DFT results

At the PET-MAD-S 1.6+D3(BJ) (machine-learned potential) level, hexagonal In2AlP3 in P63mc shows a unit cell volume of 283.0 Å³ and a number of formula units Z of 2.
At the r2SCAN meta-GGA level, RaNiO3 in R-3m shows a unit cell volume (hexagonal axes) of 602.6 Å³ and a number of atoms in the cell of 45.
At the MACE-MPA-0 (machine-learned potential) level, orthorhombic Mg3MnO4 in Cmmm (remark: not the ground state) shows a unit cell volume (Z = 2) of 164.3 Å³.
At the MACE-MPA-0+D3(BJ) (machine-learned potential) level, triclinic Ga2Si4O11 in P-1 shows a unit cell volume (17 atoms) of 234.6 Å³.
According to r2SCAN meta-GGA, monoclinic Na3YF6 in Pc has a unit cell volume of 276.4 Å³ and a number of formula units Z of 2.
According to r2SCAN meta-GGA, rhombohedral HgAl2Sb2O7 in R32 has a unit cell volume (hexagonal axes) of 544.0 Å³, a number of atoms in the cell of 36 and a volume per atom of 15.11 Å³.
At the AM05 level, wurtzite BeO in P63mc shows a unit cell volume (4 atoms) of 27.49 Å³.
According to N12, orthorhombic HfZrNi3 in Cmc21 has a unit cell volume of 295.1 Å³, a number of formula units Z of 4 and a volume per atom of 14.76 Å³.
At the DFT (PBEsol) level, rhombohedral Cd2Mg3STe4 in R3m shows a unit cell volume (hexagonal axes) of 948.6 Å³ and a number of formula units Z of 3.
At the MACE-MPA-0 (machine-learned potential) level, rhombohedral LaLuPBi in R3m shows a unit cell volume (hexagonal axes) of 340.3 Å³ and a number of atoms in the cell of 12.
At the MACE-MPA-0 (machine-learned potential) level, trigonal LaBiAl2O6 in P-3m1 shows a unit cell volume (10 atoms) of 133.9 Å³.
According to SevenNet-0 (machine-learned potential), L21 NbRu2Al has a unit cell volume of 238.5 Å³ and a number of formula units Z of 4.